Computed values

At the r²SCAN level, NbPuO4 (space group C2/c, monoclinic) shows an energy above the hull (EAH) of 0.0 meV atom⁻¹, a crystal binding energy relative to isolated atoms of 6.77 eV atom⁻¹, a mass per unit volume of 8.45 g/cm3 and a spin-orbit-corrected formation energy per atom of -3.254 eV atom⁻¹. When it is measured, the density is 8.29 g/cm³ (monoclinic).
At the r²SCAN level, TaBaSbO6 (space group P-31c, trigonal) shows an energy above the hull (EAH) of 42 meV atom⁻¹, a crystal binding energy relative to isolated atoms of 5.92 eV atom⁻¹, a mass per unit volume of 6.26 g/cm3 and a spin-orbit-corrected formation energy per atom of -2.631 eV atom⁻¹.
According to r2SCAN+rVV10, ZnBaCsBr5 (space group C2/c, monoclinic) has an energy above the hull (EAH) of 98 meV atom⁻¹, a crystal binding energy relative to isolated atoms of 3.30 eV atom⁻¹ and a mass per unit volume of 3.77 g/cm3.
At the r2SCAN+rVV10 level, HfK2I2Br4 (space group I4/mmm, tetragonal) shows an energy above the hull (EAH) of 26 meV atom⁻¹, a crystal binding energy relative to isolated atoms of 3.57 eV atom⁻¹, a mass per unit volume of 4.37 g/cm3 and a spin-orbit-corrected formation energy per atom of -1.637 eV atom⁻¹.